DFT results

compound; symmetry; case; method; remark; result
MgAgAlTe3 (magnesium silver aluminum telluride); Cm; -; PBEsol; -; calculated band gap 0.75 eV
Cs2LiAsO4; Cmc21; -; r2SCAN; -; "mean on site force constant (Cs) 40 N/m; mean on site force constant (Li) 72 N/m; mean on site force constant (As) 786 N/m; mean on site force constant (O) 225 N/m"
LiBa4CuO4(CO3)2; I-42m; -; r2SCAN; -; "electronic permittivity 3.65; ionic permittivity 14.5; refractive index 1.91; birefringence 0.099; reflectance below the gap 0.098; electronic polarisability 28.4 Å³ per formula unit"
K4OsO4 (potassium osmium oxide); I4/m; -; r2SCAN; -; "mean Bader charge (K) 0.82 e; mean Bader charge (Os) 1.51 e; mean Bader charge (O) -1.20 e"
wurtzite aluminum nitride; -; Se dopant on a N site (SeN), 1 out of 24; PBEsol; -; substitution energy 5.78 eV
K2Mg2AsP; P4mm; K vacancy, site 1a at 0 0 0; r2SCAN+rVV10 with HSE06 band edges; -; "transition level above valence band (0/-1) 0.15 eV; transition level below conduction band (0/-1) 2.12 eV"
V3Se3I; P3m1; -; r2SCAN+D4; -; barrier to sliding 1.48 meV/Å²
cubic arsenic trioxide; -; -; HSE06 with spin-orbit coupling where it matters, at 300 K; -; density-of-states mass of the electrons in HSE06 4.34 mₑ
intermetallic La2PtPd (11-20); R-3m; film thickness 6.3 Å; rMS-RPBEl; doubtful: it includes the strain energy of another functional's geometry; surface energy 0.94 J/m2
manganese sulfate; Cmcm; (001) plane strained biaxially by -3.6%; PET-OMat-S (machine-learned potential); without LO-TO splitting; top optical phonon 1181 cm-1
strontium nitride chloride; R-3m; constrained to the Ba2NCl lattice; HSE06; -; calculated band gap 2.31 eV
C6H16Cl2N12O; Cmc21; -; HSE06; -; calculated band gap with spin-orbit coupling 5.64 eV